Computed values

Ta$_3$Be$_2$ [P4/mbm] | r2SCAN (remark: metallic, and in good metals electrons carry most of the heat) | longitudinal sound speed: 5.13 km/s | transverse sound speed: 2.94 km/s | mean sound speed: 3.27 km/s | Debye temperature: 403 K | minimum lattice thermal conductivity: 1.1 W/(m K)
ZrCl$_3$ [C2/m] | r2SCAN+rVV10 | longitudinal sound speed: 3.29 km/s | transverse sound speed: 1.83 km/s | mean sound speed: 2.04 km/s | Debye temperature: 207 K | minimum lattice thermal conductivity: 0.45 W/(m K)